Calculated properties

With r2SCAN meta-GGA, we obtain for Zr2AuIn (P4/mmm, #123) an energy above hull of 52 meV/atom, a cohesive energy of 4.77 eV/atom, a states at Fermi level of 0.95 per eV per atom, an unenhanced Sommerfeld coefficient of 9.00 mJ/(mol K²), a density of 10 g/cm³ and a formation energy with spin-orbit coupling of -0.489 eV/atom. With r2SCAN meta-GGA, we obtain for LaNiPdGa2 (P4/nmm) an energy above hull of 14 meV/atom, a cohesive energy of 4.39 eV/atom, a states at Fermi level of 0.63 per eV per atom, an unenhanced Sommerfeld coefficient of 7.45 mJ/(mol K²) and a density of 7.94 g/cm³.